Task: estimate the r²SCAN result for Ti5GaAl4 [P4/mmm, No. 123].
Answer: ΔSC 0.039 meV, superconducting London penetration depth 48 nm, SC coherence length (ξ) 1700 nm, renormalized Sommerfeld coefficient γ0(1 + λep) 24 mJ/(K² mol of formula units), electronic density of states N(EF) for both spin directions 0.75 per eV per atom and ħω_p 4.9 eV

Q: What does r²SCAN give for CoIr2Ga4 [R-3m, No. 166]?
A: The average Bader charge of Co is 0.18 e, the average Bader charge of Ir is -1.41 e and the average Bader charge of Ga is 0.66 e.

Q: What does r²SCAN give for FeRh4Pt5 [Pmmm, No. 47]?
A: The Fe 3d orbital occupancy per atom is 6.4, the normalized first moment of the occupied Fe 3d projected density of states about EF is -3.59 eV, the Rh 4d orbital occupancy per atom is 8.2, the normalized first moment of the occupied Rh 4d projected density of states about EF is -2.76 eV, the Pt 5d orbital occupancy per atom is 8.9 and the normalized first moment of the occupied Pt 5d projected density of states about EF is -3.79 eV.

Task: estimate the HSE06 result for Ba2NpMoO6 [I4/m, No. 87].
Answer: computed minimum direct band gap 1.12 eV

Q: What does r²SCAN+rVV10 give for C12H16CoN6O2S2 [P-1, No. 2]?
A: The N 2p orbital occupancy per atom is 3.5, the barycentre of the filled part of the N 2p band referenced to the valence band edge Ev is -4.87 eV, the H 1s orbital occupancy per atom is 0.6, the barycentre of the filled part of the H 1s band referenced to the valence band edge Ev is -6.72 eV, the S 3p orbital occupancy per atom is 4.3 and the barycentre of the filled part of the S 3p band referenced to the valence band edge Ev is -2.44 eV.

Task: estimate the r²SCAN result for BaSr7Ca4 [Cm, No. 8].
Answer: EFG asymmetry (Ba) 0.35

Q: What does PBEsol give for CuIn2SbSe2 [I-4m2, No. 119] (keeping the CuIn2AsSe2 lattice)?
A: The C44 is 20.60 GPa, the Poisson's ratio (Voigt–Reuss–Hill average) is 0.395, the isotropic aggregate VP is 3.986 km/s, the transverse elastic wave velocity in the polycrystal is 1.661 km/s and the ΘD (elastic) is 190.2 K.

Q: What does r²SCAN give for Ca2Pd6Te [C2/m]?
A: The ε1 at 633 nm is -1.4 and the ε2 at 633 nm is 13.

Q: What does r²SCAN give for ThSc4Mg3 [P4/mmm, No. 123]?
A: The bare Drude plasma energy is 3.19 eV, the lowest bare plasma energy over all polarisations is 2.85 eV, the lowest bulk plasmon energy is 12.40 eV, the plasmonic FOM (−Re ε/Im ε) at 633 nm is 0.28, the percentage of solar radiation absorbed by an opaque slab is 36 % and the visible light transmittance of a 10 nm film is 22 %.

Q: What does DD-RSH-CAM give for the Al_Mg defect in SrMgGe [Pnma, No. 62] (remark: further charges may be stable)?
A: The (+1/0) CTL above the VBM is 0.30 eV and the (+1/0) CTL below the CBM is 0.00 eV.

Task: estimate the r²SCAN+U result for LiCaCrF6 [P-31c, No. 163].
Answer: rigidity modulus 34 GPa and modulus of elasticity 88 GPa

Task: estimate the r²SCAN result for Mg2ZnIn [Pmmm, No. 47].
Answer: bandwidth of hyperbolic dispersion 0.00 eV and mean imaginary part of the interband dielectric function from 800 to 2500 nm 23

Q: What does HSE06+SOC give for free holes in Ba3SrN2F2 [Cm, No. 8] (remark: The holes are so heavy that they may hop rather than move in bands, which the calculation assumes)?
A: The maximum power factor divided by relaxation time at 300 K is 13 ×10¹⁰ W/(m K² s), the maximum power factor divided by relaxation time at 600 K is 15 ×10¹⁰ W/(m K² s) and the maximum power factor divided by relaxation time at 900 K is 14 ×10¹⁰ W/(m K² s).

Task: estimate the r²SCAN result for CaAsP [C2].
Answer: hole effective mass at 8 degrees from the direction perpendicular to the bc plane 0.30 m0, mh at 8° to [001] 0.45 m0 and hole eff. mass (b direction) 1.9 m0

Task: estimate the r²SCAN with HSE06 band edges result for the N_Se defect in BaSrZn2O2Se2 [P3m1, No. 156] (1b position, fractional coordinates 1/3, 2/3, 0.21).
Answer: (0/-1) CTL above the VBM 1.06 eV and (0/-1) CTL below the CBM 2.08 eV

Task: estimate the DD-RSH-CAM result for interstitial Na in NaPO3 [P-1] (remark: further charges may be stable).
Answer: (+1/0) CTL above the VBM 9.12 eV and (+1/0) CTL below the CBM 1.31 eV

Task: estimate the LDA result for YFe4Cu3O12 [Im-3, No. 204] (parallel spins).
Answer: net magnetization 0.31 μB per atom

Q: What does r²SCAN+U give for Rb3Cu2CoF9 [C2]?
A: The distance to the convex hull is 13 meV/atom and the mass per unit volume is 4.86 g/cm^3.

Task: estimate the r²SCAN result for amorphous Ta78Ni22 (at.%) (remark: a learned potential made the glass; some cells are partly ordered).
Answer: dens. 15.3 g/cm^3

Task: estimate the r²SCAN result for layered perovskite K2ZnF4.
Answer: position of the strongest infrared absorption band 196 cm-1, maximum IR mode intensity 380 km/mol, total IR intensity 1264 km/mol and frequency of the highest polar LO mode 478 cm-1

Q: What does r²SCAN+rVV10 with HSE06 band edges give for cubic AlAs(110) on hexagonal MoSe2(0001)?
A: The valence band discontinuity ΔEv (positive if higher in AlAs) is -0.410 eV and the conduction band discontinuity ΔEc (positive if higher in AlAs) is 0.168 eV.

Q: What does r²SCAN+rVV10 give for AgICl [C2/m, No. 12]?
A: The ħω_p is 0.45 eV, the √⟨v_F²⟩ is 1.38 ×10⁵ m/s, the product of electrical resistivity ρ and carrier mean free path λ is 362 ×10⁻¹⁶ Ω m², the lowest Drude plasma frequency is 0.18 eV, the ħω_p (max) is 0.66 eV and the best-axis ρλ is 186 ×10⁻¹⁶ Ω m².

Task: estimate the r²SCAN result for AgAu5 [P-62m].
Answer: bulk modulus 143 GPa

Task: estimate the r²SCAN+U result for Ni3Sb(PO4)4 [Pm, No. 6].
Answer: elastic constant C46 -5.8 GPa

Task: estimate the HSE06 result for CuSnF6 [P-1, No. 2].
Answer: HSE06 BTE mean free path Λ50 at 50% thermal conductivity accumulation at 300 K 8.6 nm and relative weight of the four-phonon channel in the scattering of phonons that carry heat, from HSE06-based Boltzmann transport at 300 K 20.0 %

Task: estimate the r²SCAN result for Hf4NbRh3 [Pmmm, No. 47].
Answer: zz component of the Nb electric-field-gradient tensor in its principal axis system -8.44 ×10²¹ V/m², EFG asymmetry (Nb) 0.29, abs(CQ) for Nb 65.3 MHz and position of the highest-frequency peak in the niobium NQR spectrum 10.8 MHz

Q: What does r²SCAN+rVV10 give for La2AsS [R-3m, No. 166]?
A: The (ρλ)_max (worst transport axis) is 22.8 ×10⁻¹⁶ Ω m².

Q: What does r²SCAN+U+rVV10 give for RbKCoCl4 [P21/m, No. 11]?
A: The avg. spin mag. moment per Co (own + induced) is 3 μ_B.

Q: What does r²SCAN give for B2 PdAl?
A: The bulk modulus is 173 GPa.

Task: estimate the r²SCAN result for amorphous Fe41Co38P21 (at.%) (remark: a learned potential made the glass).
Answer: cv (harmonic, 100 K) 0.245 J g⁻¹ K⁻¹, cv (harmonic, 150 K) 0.337 J g⁻¹ K⁻¹, cv (harmonic, 200 K) 0.388 J g⁻¹ K⁻¹, cv (harmonic, 250 K) 0.417 J g⁻¹ K⁻¹, cv (harmonic, 300 K) 0.435 J g⁻¹ K⁻¹ and cv (harmonic, 400 K) 0.455 J g⁻¹ K⁻¹

Q: What does HSE06 give for C20H16N4O16Pr2 [P-1, No. 2] (remark: 4f levels left out)?
A: The computed E_gap is 4.38 eV.

Q: What does r²SCAN give for CsRh2F7 [C2/c, No. 15]?
A: The distance to the convex hull is 12 meV/atom, the cohesion energy is 3.85 eV/atom and the mass per unit volume is 5.31 g/cm^3.